Q: What does PBE give for the tantalum titanium carbide TaTiC2 (P4/mmm, #123)?
A: The alloy formation enthalpy from the Fm-3m parent compounds TaC and TiC is -66.77 meV/atom.